## boron disulfide (P2_1/c), P at the S position, site 4e at 0.39 0.74 0.78
r2SCAN+rVV10 with HSE06 band edges results
unpaired electron count at charge +1: 0.00
unpaired electron count at charge 0: 1
unpaired electron count at charge -1: 0.00

## Y3ScO6 (Ia-3), Zr on Sc's site
r2SCAN with HSE06 band edges results
remark: further charges may be stable
unpaired electron count at charge +1: 0.00
unpaired electron count at charge 0: 1

## BaPdTeO6 (P312), La on Ba's site
r2SCAN with HSE06 band edges results
remark: further charges may be stable
unpaired electron count at charge +1: 0.00
unpaired electron count at charge 0: 1

## arsenic triselenide (C2/m), Sn at the As position, site 4i at 0.3 0 0.86
r2SCAN+rVV10 with HSE06 band edges results
remark: further charges may be stable
unpaired electron count at charge +1: 0.00
unpaired electron count at charge 0: 1

## SnCdAg2Se3S (Cm), N at the S position
r2SCAN+rVV10 with HSE06 band edges results
remark: further charges may be stable
unpaired electron count at charge 0: 1
unpaired electron count at charge -1: 0.00

## ScPSe3S (P-1), Se monovacancy, site 2i at 0.12 0.54 0.79
r2SCAN+rVV10 with HSE06 band edges results
remark: further charges may be stable
unpaired electron count at charge +2: 0.00
unpaired electron count at charge +1: 1
unpaired electron count at charge 0: 0.00

## BiCa2F (P2_1/c), Bi monovacancy
r2SCAN+rVV10 with HSE06 band edges results
unpaired electron count at charge +2: 1
unpaired electron count at charge +1: 0.00
unpaired electron count at charge 0: 1

## magnesium orthogermanate (Fd-3m), H at an interstitial site
r2SCAN with HSE06 band edges results
unpaired electron count at charge +1: 0.00
unpaired electron count at charge 0: 1
unpaired electron count at charge -1: 0.00

## SrBi2O4 (C2/m), O vacancy, site 4i at 0.33 0 0.58
r2SCAN+rVV10 with HSE06 band edges results
remark: further charges may be stable
unpaired electron count at charge +2: 0.00
unpaired electron count at charge +1: 1
unpaired electron count at charge 0: 0.00

## CuZn3InS5 (P1), Mg on Cu's site, site 1a at 0.5 0.87 0.4
r2SCAN with HSE06 band edges results
remark: further charges may be stable
unpaired electron count at charge +1: 0.00
unpaired electron count at charge 0: 1

## SnAg2GeS4 (Pmn2_1), Sb at the Sn position
r2SCAN with HSE06 band edges results
unpaired electron count at charge +1: 0.00
unpaired electron count at charge 0: 1
unpaired electron count at charge -1: 0.00

## galena (PbS) (Fm-3m), Fe on Pb's site
r2SCAN+rVV10 with HSE06 band edges results
unpaired electron count at charge +1: 5
unpaired electron count at charge 0: 4

## cesium sulfate (Pnma), Na at the Cs position, site 4c at 0.01 0.25 0.2
r2SCAN with HSE06 band edges results
unpaired electron count at charge +1: 1
unpaired electron count at charge 0: 0.00
unpaired electron count at charge -1: 1

## GaY3S6 (Cmc2_1), Zr at the Y position, site 4a at 0 0.1 0
r2SCAN with HSE06 band edges results
unpaired electron count at charge +1: 0.00
unpaired electron count at charge 0: 1
unpaired electron count at charge -1: 0.00

## BaGeSiS4 (P21/m), La on Ba's site
r2SCAN+rVV10 with HSE06 band edges results
remark: further charges may be stable
unpaired electron count at charge +1: 0.00
unpaired electron count at charge 0: 1

## anhydrite (calcium sulfate) (Cmcm), Li at the Ca position
r2SCAN with HSE06 band edges results
remark: further charges may be stable
unpaired electron count at charge 0: 1
unpaired electron count at charge -1: 0.00